Calculated properties

Compound; Space group; Method; Result
ZrIrPdAl; F-43m; r2SCAN; "Al 3p electron count per atom (filled states) 2.3; aluminum 3p band centre (filled states only, Fermi level at zero) -3.84 eV"
Ta3V2Mo; Cmmm; r2SCAN; "Ta 5d electron count per atom (filled states) 4.0; tantalum 5d band centre (filled states only, Fermi level at zero) -2.01 eV; V 3d electron count per atom (filled states) 3.9; vanadium 3d band centre (filled states only, Fermi level at zero) -1.46 eV; Mo 4d electron count per atom (filled states) 5.4; molybdenum 4d band centre (filled states only, Fermi level at zero) -2.09 eV"